The Va_Ba defect in BaTe₂O₆ [Cmcm, #63] was studied in r2SCAN with HSE06 band edges (remark: further charges may be stable), where its transition level above valence band (+2/+1) equals 0.68 eV, its transition level below conduction band (+2/+1) equals 2.66 eV, its transition level above valence band (+1/0) equals 0.69 eV, its transition level below conduction band (+1/0) equals 2.64 eV, its transition level above valence band (0/-1) equals 0.96 eV and its transition level below conduction band (0/-1) equals 2.37 eV.

Within r2SCAN with HSE06 band edges, S on N's site in alpha-P3N5 [C2/c] (site 4a at 0 0 0) is found to have a transition level above valence band (+1/-1) of 2.97 eV, a transition level below conduction band (+1/-1) of 2.09 eV, a transition level above valence band (-1/-3) of 3.31 eV and a transition level below conduction band (-1/-3) of 1.75 eV.

Within DFT-r2SCAN, the Fᵢ defect in monoclinic HfO₂ (remark: the host may rearrange around F_i(0); F_i can rearrange into a lower defect) is found to have a transition level above valence band (0/-1) of 0.61 eV.

Within r2SCAN with HSE06 band edges, C on O's site in beta-HfMo2O8 [C2/c] (site 8f at 0.15 0.16 0.94) (remark: further charges may be stable) is found to have a transition level above valence band (+4/+3) of 2.26 eV, a transition level below conduction band (+4/+3) of 2.11 eV, a transition level above valence band (+3/+2) of 2.57 eV, a transition level below conduction band (+3/+2) of 1.81 eV, a transition level above valence band (+2/+1) of 2.91 eV and a transition level below conduction band (+2/+1) of 1.47 eV.

Within r2SCAN with HSE06 band edges, the N_S defect in Cu₂HgSnS₄ [I-42m, #121] is found to have a transition level above valence band (0/-1) of 0.03 eV and a transition level below conduction band (0/-1) of 0.66 eV.

The Hᵢ defect in Zn₄SeS₃ [P-43m, #215] was studied in r2SCAN with HSE06 band edges, where its transition level above valence band (+1/-1) equals 1.89 eV and its transition level below conduction band (+1/-1) equals 1.14 eV.

Co on Sr's site in BaSr2As2 [P-3m1] was studied in r2SCAN+rVV10 with HSE06 band edges, where its transition level above valence band (+1/0) equals 0.59 eV, its transition level below conduction band (+1/0) equals 1.43 eV, its transition level above valence band (0/-1) equals 1.33 eV and its transition level below conduction band (0/-1) equals 0.69 eV.

Zn vacancy in ZnV2O6 [Pbcn] was studied in DFT-HSE06, where its transition level above valence band (+4/+3) equals 0.18 eV, its transition level below conduction band (+4/+3) equals 3.32 eV, its transition level above valence band (+3/+2) equals 0.66 eV, its transition level below conduction band (+3/+2) equals 2.84 eV, its transition level above valence band (+2/-2) equals 1.40 eV and its transition level below conduction band (+2/-2) equals 2.11 eV.

The Liᵢ–C_O pair in low quartz (SiO₂) was studied in DFT-HSE06, where its transition level above valence band (0/-1) equals 4.33 eV and its transition level below conduction band (0/-1) equals 3.45 eV.

Interstitial Ga in Sr3Ga4O9 [P-1] was studied in r2SCAN with HSE06 band edges (remark: further charges may be stable), where its transition level above valence band (+3/+1) equals 2.45 eV and its transition level below conduction band (+3/+1) equals 2.19 eV.

Within DFT-HSE06, interstitial H in Zn2WO4 [C2/c] is found to have a transition level above valence band (+1/0) of 1.40 eV, a transition level below conduction band (+1/0) of 0.47 eV, a transition level above valence band (0/-1) of 1.40 eV and a transition level below conduction band (0/-1) of 0.46 eV.

Within r2SCAN with HSE06 band edges, the Va_Zn defect in chalcopyrite ZnGeAs₂ [I-42d, #122] is found to have a transition level above valence band (0/-1) of 0.01 eV, a transition level below conduction band (0/-1) of 1.02 eV, a transition level above valence band (-1/-2) of 0.06 eV and a transition level below conduction band (-1/-2) of 0.98 eV.

Within DFT-HSE06, the Va_O defect in AlTaO₄ [C2/m, #12] (Wyckoff 4i, at 0.14 0 0.03 in direct coordinates) (remark: further charges may be stable) is found to have a transition level above valence band (+2/+1) of 4.03 eV, a transition level below conduction band (+2/+1) of 1.71 eV, a transition level above valence band (+1/0) of 4.20 eV, a transition level below conduction band (+1/0) of 1.54 eV, a transition level above valence band (0/-1) of 5.11 eV and a transition level below conduction band (0/-1) of 0.63 eV.

Within DFT-HSE06, the Hᵢ defect in La₃InO₆ [Cmc2₁, #36] is found to have a transition level above valence band (+1/-1) of 3.31 eV and a transition level below conduction band (+1/-1) of 0.96 eV.

The Va_Al–Ge_Al pair in AlN was studied in DFT-HSE06, where its transition level above valence band (-1/-2) equals 2.40 eV and its transition level below conduction band (-1/-2) equals 3.20 eV.

Within DFT-HSE06, Cl on S's site in orthorhombic GeS [Pnma] is found to have a transition level above valence band (+1/-1) of 1.41 eV and a transition level below conduction band (+1/-1) of 0.28 eV.

Within r2SCAN with HSE06 band edges, the Li_Cd defect in wurtzite-stannite Cu₂CdSiSe₄ is found to have a transition level above valence band (0/-1) of 0.07 eV and a transition level below conduction band (0/-1) of 1.50 eV.

Within DD-RSH-CAM, the O_P defect in orthorhombic SiP₂ [Pbam, #55] (on the 4g position, fractional coordinates 0.17, 0.3, 0) is found to have a transition level above valence band (+1/0) of 1.11 eV, a transition level below conduction band (+1/0) of 0.83 eV, a transition level above valence band (0/-1) of 1.57 eV and a transition level below conduction band (0/-1) of 0.37 eV.

The Hᵢ defect in Ba₃CdTa₂O₉ [P-3m1, #164] was studied in DFT-HSE06, where its transition level above valence band (+1/-1) equals 4.02 eV and its transition level below conduction band (+1/-1) equals 1.08 eV.

The Rbᵢ defect in RbCdCl₃ [Pnma, #62] was studied in r2SCAN+rVV10 with HSE06 band edges (remark: further charges may be stable), where its transition level above valence band (+1/0) equals 4.05 eV and its transition level below conduction band (+1/0) equals 1.07 eV.

Within DFT-HSE06, the Ge_As defect in MgCuAs [P4/nmm, #129] is found to have a transition level above valence band (0/-1) of 0.00 eV and a transition level below conduction band (0/-1) of 0.23 eV.

Within r2SCAN+rVV10 with HSE06 band edges, Br vacancy in RbTi2Br9 [P2/c] (site 4g at 0.29 0.4 0.45) (remark: further charges may be stable) is found to have a transition level above valence band (+1/0) of 1.67 eV and a transition level below conduction band (+1/0) of 1.03 eV.

N on O's site in amorphous Hf2Si2O5N2 (mean over sites) was studied in DFT-HSE06 (remark: this method failed its lab check in oxides; a learned potential made the glass), where its transition level above valence band (+1/0) equals 1.33 eV, its transition level below conduction band (+1/0) equals 3.05 eV, its transition level above valence band (0/-1) equals 1.09 eV, its transition level below conduction band (0/-1) equals 3.29 eV, its transition level above valence band (+1/-1) equals 1.21 eV and its transition level below conduction band (+1/-1) equals 3.17 eV.

The Va_Mg defect in Mg₆CdZnO₈ [P4/mmm, #123] (site at 0 0 0, multiplicity 1, Wyckoff letter a) was studied in DFT-HSE06, where its transition level above valence band (0/-1) equals 0.04 eV, its transition level below conduction band (0/-1) equals 2.92 eV, its transition level above valence band (-1/-2) equals 0.17 eV and its transition level below conduction band (-1/-2) equals 2.79 eV.